Simulation summary

compound & space group & case & functional & remark & result \\
\hline
HgLiCsS$_2$ & Cmme, #67 & substitutional La on the Hg site (La$_{\mathrm{Hg}}$) & r2SCAN+rVV10 with HSE06 band edges & - & (+/-) transition level above the valence band 2.28 eV; (+/-) transition level below the conduction band 1.21 eV \\
Ca3SiO & Pm-3m & electrons & r2SCAN + spin-orbit coupling & The undoped crystal's own electrons and holes change the coefficient by 10 μV/K or more up to 10¹⁸ per cm³ at 300 K, up to 10¹⁹ at 600 K and up to 10¹⁹ at 900 K, and the second set's often at heavier doping and lower temperature too. Those values, of which some even have their sign reversed, hang on the gap, and on giving electrons and holes the same relaxation time. r2SCAN usually makes a gap too narrow. HSE06 gives these bands a gap of 0.46 eV & Seebeck coefficient S at T = 300 K and doping concentration 1e+18 cm⁻³ -300 μV/K; Seebeck coefficient S at T = 300 K and doping concentration 1e+19 cm⁻³ -142 μV/K; Seebeck coefficient S at T = 300 K and doping concentration 1e+20 cm⁻³ -52 μV/K \\